Computed values

## trigonal Mo2VBaO8 (P-3m1, No. 164)
r²SCAN+U results
band gap pressure coefficient: -42.7 meV/GPa
calculated ∂E_g/∂(ln V): 2.60 eV
calculated dE_g^dir/d ln V: 2.60 eV
volume dependence of the magnetic moment, ∂ln m/∂ln V: -0.12
incompressibility K: 60.9 GPa

## monoclinic Pd2P2O7 (palladium pyrophosphate) (C2/m, No. 12)
r²SCAN results
band gap pressure coefficient: 3.4 meV/GPa
calculated ∂E_g/∂(ln V): -0.15 eV
calculated dE_g^dir/d ln V: 0.01 eV
incompressibility K: 45.1 GPa

## monoclinic Mn3Ba2O8 (C2/m, No. 12)
r²SCAN+U results
band gap pressure coefficient: 25.1 meV/GPa
calculated ∂E_g/∂(ln V): -3.03 eV
calculated dE_g^dir/d ln V: -3.01 eV
volume dependence of the magnetic moment, ∂ln m/∂ln V: 0.45
incompressibility K: 121 GPa

## monoclinic V2CuCaO7 (P2/c, No. 13)
r²SCAN results
band gap pressure coefficient: -16.2 meV/GPa
calculated ∂E_g/∂(ln V): 1.24 eV
calculated dE_g^dir/d ln V: 1.28 eV
volume dependence of the magnetic moment, ∂ln m/∂ln V: 0.13
incompressibility K: 76.8 GPa

## monoclinic Fe5Si3O12 (Cc, No. 9)
r²SCAN+U results
band gap pressure coefficient: -13.8 meV/GPa
calculated ∂E_g/∂(ln V): 2.25 eV
calculated dE_g^dir/d ln V: 2.18 eV
volume dependence of the magnetic moment, ∂ln m/∂ln V: 0.03
incompressibility K: 163 GPa

## BaCo2(PO4)2·H2O (C2)
r²SCAN+U results
band gap pressure coefficient: -8.0 meV/GPa
calculated ∂E_g/∂(ln V): 0.57 eV
volume dependence of the magnetic moment, ∂ln m/∂ln V: 0.01
incompressibility K: 71.1 GPa

## GaTiSbO6 (P42nm)
r²SCAN results
band gap pressure coefficient: 9.0 meV/GPa
calculated ∂E_g/∂(ln V): -1.96 eV
calculated dE_g^dir/d ln V: -1.96 eV
incompressibility K: 218 GPa

## cubic ZrOSe (P213, No. 198)
r²SCAN results
band gap pressure coefficient: -8.0 meV/GPa
calculated ∂E_g/∂(ln V): 1.07 eV
calculated dE_g^dir/d ln V: 0.23 eV
incompressibility K: 133 GPa